Within HSE12, the strontium aluminum selenide SrAl₂Se₄ (Cccm) is found to have a calculated band gap of 4.37 eV.
C26H34Br4Ru2 (P-1) was studied in HSE06 hybrid DFT, where its calculated band gap equals 3.40 eV.
Within r2SCAN meta-GGA, the barium plutonium nitride BaPuN₂ (P6₃/mmc) is found to have a calculated band gap of 0.00 eV.
the yttrium gallium selenide Y₂Ga₂Se (C2/m) was studied in DFT (PBEsol), where its calculated band gap equals 0.00 eV.